Simulation summary

Q: What does HSE06 hybrid DFT give for Ti3Sn5S12 (space group Pm)?
A: The calculated minimum direct band gap is 0.96 eV, the calculated band-gap energy (incl. SOC) is 0.93 eV and the calculated smallest direct gap including spin–orbit coupling (SOC) is 0.96 eV.

Task: estimate the HSE06 hybrid DFT result for neutral antisite Sb on the As sublattice in tetragonal Ga4AsSb3 (space group P-4m2, no. 115) (32 atoms per supercell).
Answer: calculated width of the largest electronic gap close to E_F 0.774 eV and calculated gap between the highest occupied and lowest unoccupied levels 0.774 eV
In the lab, undoped GaAs0.25Sb0.75 (alloy, F-43m) shows a band gap of 0.68 eV (polycrystal, 300 K, optical).